Q: What does r²SCAN with HSE06 band edges give for a film of ScCu2Ga on 3C-SiC(001) (remark: this method failed its lab check)?
A: The n-type barrier height is 0.61 eV and the p-type barrier height is 1.61 eV.

Task: estimate the r²SCAN+rVV10 result for cubic Ba3SbO (Pm-3m).
Answer: per-atom electron population of the occupied O(2p) states 5.3 and O 2p-band center vs. EF (occupied states) -4.47 eV

Q: What does DFT-HSE06 give for triclinic lead palladium protactinium sulfide (PbPd2Pa2S6) (P-1)?
A: The calculated E_gap is 1.55 eV.

Task: estimate the DFT-r2SCAN result for orthorhombic yttrium cobalt germanide (YCoGe2) (Cmcm).
Answer: F_vib(50 K) 31 meV per atom, F_vib(100 K) 27 meV per atom, F_vib(200 K) 9 meV per atom, F_vib(298 K) -21 meV per atom, F_vib(600 K) -154 meV per atom and F_vib(1000 K) -390 meV per atom